{"formula": "Mg2AgGaS4", "sg": "I-42m", "xc": "PBEsol", "volume [Å³/atom]": 21.7}
{"formula": "lithium dichromate", "sg": "#15", "xc": "r2SCAN", "volume [Å³/atom]": 12.9}
{"formula": "K3Gd(C2O4)3·3H2O", "sg": "#2", "xc": "r2SCAN+rVV10", "electron effective mass [m_e]": 26.00}
{"formula": "Sc2Co3Ir", "sg": "#166", "xc": "r2SCAN", "lowest optical phonon at the zone centre (negative if imaginary) [cm⁻¹]": 112.2}
{"formula": "C9H10AgNO2", "sg": "P21", "xc": "r2SCAN+rVV10", "hole mass (along a) [m_e]": 1.5, "hole mass (along b) [m_e]": 5.2}
{"formula": "KCdICl2", "sg": "#63", "xc": "r2SCAN+rVV10", "energy above hull [meV/atom]": 54, "cohesive energy [eV/atom]": 2.79, "density [g/cm³]": 3.80, "formation energy with spin-orbit coupling [eV/atom]": -1.523}
{"formula": "Rh4Ge3Sb", "sg": "#6", "xc": "r2SCAN", "elastic constant (C46) [GPa]": -2.0}
{"formula": "α-Al(100) on a sodalite-type Ca4Al6O13(100) substrate", "xc": "r2SCAN+rVV10", "remark": "this method failed a lab check: work of separation", "work of separation [J/m²]": 0.812}
{"formula": "Na3Sn2ClF6", "sg": "#167", "xc": "r2SCAN", "formation energy [eV/atom]": -2.59}
{"formula": "amorphous Ge50Se38Te12", "xc": "r2SCAN+rVV10", "remark": "a learned potential made the glass", "electronic dielectric constant": 14.4, "static dielectric constant": 28.9}
{"formula": "Sr2PdTiO6", "sg": "I4/m", "xc": "r2SCAN", "distance to the next valence band [eV]": 0.00}
{"formula": "V5W3", "sg": "#65", "xc": "r2SCAN", "unscreened plasma energy of free electrons [eV]": 6.94, "least unscreened plasma energy over polarisations [eV]": 6.78, "lowest plasmon [eV]": 11.12, "plasmonic quality −ε1/ε2 at 633 nm": 0.01, "sunlight absorbed by an opaque piece [%]": 36, "daylight through a 10 nm film [%]": 18}